Within r2SCAN meta-GGA, rocksalt GeTe is found to have a volume of the unit cell of 213.4 Å³, a number of atoms in the cell of 8 and a volume per atom of 26.68 Å³.

Within r2SCAN meta-GGA, Sr5Mo2N7 (P-1) is found to have a cell volume V (Z = 2) of 499.8 Å³.

Li2MnO2F (C2/m) was studied in r²SCAN+U, where its volume of the unit cell (Z = 2) equals 106.6 Å³.

Sr2HfTiO6 (I4/m) was studied in SevenNet-0 (machine-learned potential), where its cell volume V (20 atoms) equals 261.5 Å³ and its volume per atom equals 13.07 Å³.

CuAuSb4 (P21/c) was studied in r2SCAN meta-GGA, where its volume of the unit cell (Z = 2) equals 286.0 Å³.

Within DFT (PBEsol), PtCd2Zn (P4/mmm) is found to have a unit cell volume (Z = 1) of 68.52 Å³.

Within revTPSS, SrHfS3 (R-3) is found to have a cell volume (hexagonal axes, 30 atoms) of 757.6 Å³.

GaAl3N2Bi2 (Cmm2) was studied in DFT (PBEsol), where its unit cell volume equals 314.8 Å³ and its number of atoms in the cell equals 16.

BaIrPtO6 (P312) was studied in DFT (PBEsol) (remark: doubtful), where its volume of the conventional unit cell (Z = 1) equals 135.2 Å³.

Within MEAM (force field), MnFe2Co (P3m1) is found to have a conventional cell volume (Z = 1) of 46.69 Å³.

Within HSE06 hybrid DFT, In3GaSbPAs2 (Cm) is found to have a cell volume V of 445.5 Å³ and a number of atoms in the cell of 16.

Within PET-MAD-S 1.6 (machine-learned potential), Nb3Au2 (I4/mmm) is found to have a unit cell volume of 177.9 Å³, a number of formula units Z of 2 and a volume per atom of 17.79 Å³.

SiGeO4 (P63mc) was studied in DFT (PBE), where its volume of the conventional unit cell equals 231.0 Å³, its number of formula units Z equals 2 and its volume per atom equals 19.25 Å³.

BaCa2Sn3O9 (P4/mmm) was studied in DFT-LDA, where its conventional cell volume (15 atoms) equals 196.6 Å³.

Al7RuWSi15O42(O2)3 (P1) was studied in r²SCAN+rVV10, where its cell volume (Z = 1) equals 863.3 Å³.

Sr16Fe16O47 (I4/mmm) was studied in r²SCAN+U, where its conventional cell volume (Z = 2) equals 1839 Å³.

Within HSE06+D3, ReCl3 (R-3m) is found to have a unit cell volume (hexagonal axes) of 1777 Å³, a number of atoms in the cell of 72 and a volume per atom of 24.68 Å³.

Within PET-MAD-S 1.6 (machine-learned potential), wurtzite GaP is found to have a unit cell volume (Z = 2) of 80.95 Å³.

Within DFT (PBEsol), Nb2VW9 (Immm) is found to have a conventional cell volume (24 atoms) of 377.0 Å³ and a volume per atom of 15.71 Å³.

YHgIn (P63mc) was studied in r2SCAN meta-GGA, where its conventional cell volume equals 148.9 Å³ and its number of atoms in the cell equals 6.

Within rMS-RPBEl, MgTiNi4 (F-43m) is found to have a conventional cell volume (24 atoms) of 299.8 Å³.

PdAlTe4 (C2/m) was studied in optB88-vdW, where its volume of the conventional unit cell equals 318.5 Å³, its number of atoms in the cell equals 12 and its volume per atom equals 26.54 Å³.

SrTcO3 (Imma) was studied in r2SCAN meta-GGA, where its unit-cell volume equals 247.6 Å³, its number of atoms in the cell equals 20 and its volume per atom equals 12.38 Å³.

Within r2SCAN meta-GGA, Na4SnSe4 (P-421c) is found to have a unit-cell volume (18 atoms) of 487.1 Å³.

Within r²SCAN+D3(BJ), NbW2S5Te (Cm) is found to have a unit cell volume (Z = 2) of 354.8 Å³.

TaMoIr2Co4 (Amm2) was studied in mBEEF, where its cell volume (Z = 2) equals 201.1 Å³.

MnFePtNi (Pmm2) was studied in r2SCAN meta-GGA, where its unit cell volume (4 atoms) equals 52.90 Å³.

Ti6IrCu (C2/m) was studied in r2SCAN meta-GGA, where its unit cell volume equals 252.5 Å³ and its number of atoms in the cell equals 16.

B3Al4As6Sb (Imm2) was studied in PET-OMAD-S (machine-learned potential), where its unit cell volume equals 540.5 Å³, its number of atoms in the cell equals 28 and its volume per atom equals 19.30 Å³.

CoPtNi2 (R-3m) was studied in PET-OMat-S (machine-learned potential), where its unit-cell volume (hexagonal axes) equals 147.8 Å³ and its number of formula units Z equals 3.

Ta2Ge (I4/mmm) was studied in r2SCAN meta-GGA, where its unit cell volume equals 101.9 Å³ and its number of formula units Z equals 2.

Within r²SCAN+rVV10, Np2AuSb4 (P-4m2) is found to have a unit cell volume (Z = 1) of 187.7 Å³.